Computed values

* CdHgSeTe (P3m1): PBEsol (remark: without LO-TO splitting) highest optical phonon frequency at Γ 174 cm⁻¹
* KNaSiF6 (P312): r²SCAN (remark: without LO-TO splitting) highest optical phonon frequency at Γ 716 cm⁻¹
* cubic SrAl₂ (Fd-3m), at the lattice parameters of LaAl₂: PBEsol (remark: without LO-TO splitting) highest optical phonon frequency at Γ 337 cm⁻¹
* tetragonal InB₃P₄ (P-4m2): GFN1-xTB (tight binding) (remark: without LO-TO splitting) highest optical phonon frequency at Γ 707 cm⁻¹
* tetragonal Ga₂PN (P-4m2): PBEsol (remark: without LO-TO splitting) highest optical phonon frequency at Γ 493 cm⁻¹
* tetragonal BaLa₂PdO₅ (P4/mbm): r²SCAN (remark: without LO-TO splitting) highest optical phonon frequency at Γ 662 cm⁻¹
* hcp elemental magnesium (P6₃/mmc): SCAN (remark: without LO-TO splitting) highest optical phonon frequency at Γ 252 cm⁻¹ [experiment: highest zone-centre phonon 7.23 THz, or 241 cm⁻¹ (hcp, 290 K, Γ3+ mode, from force-constant fit to measured phonon data)]
* monoclinic Ca₃In₂N₄ (C2/c): r²SCAN (remark: without LO-TO splitting) highest optical phonon frequency at Γ 628 cm⁻¹
* cubic Li₃Pb (Fm-3m), at the lattice parameters of Li₃Ge: PBE (remark: without LO-TO splitting) highest optical phonon frequency at Γ 420 cm⁻¹
* hcp Re (P63/mmc), -1.2% biaxial strain in the (0001) plane: r²SCAN (remark: without LO-TO splitting) highest optical phonon frequency at Γ 124 cm⁻¹
* tetragonal Cd₂HgSSe₂ (I-4m2): Stillinger-Weber (force field) (remark: without LO-TO splitting) highest optical phonon frequency at Γ 367 cm⁻¹
* trigonal TaNb₂CN₂ (P3m1): PET-MAD-S 1.6 (machine-learned potential) (remark: without LO-TO splitting) highest optical phonon frequency at Γ 710 cm⁻¹